- monoclinic LiBiW₂O₈ (No. 13): r2SCAN nearest neighbours (W–O) 1.78 Å, nearest neighbours (Li–O) 1.99 Å, nearest neighbours (Bi–O) 2.31 Å
- triclinic Cr₄O₇ (No. 2): r2SCAN+U nearest neighbours (Cr–O) 1.86 Å
- Mn2FeGa (Imm2): r2SCAN nearest neighbours (Mn–Fe) 2.54 Å, nearest neighbours (Fe–Ga) 2.57 Å, nearest neighbours (Mn–Mn) 2.57 Å
- TiV4Ga (Cmmm): r2SCAN nearest neighbours (V–V) 2.54 Å, nearest neighbours (Ti–V) 2.71 Å, nearest neighbours (V–Ga) 2.72 Å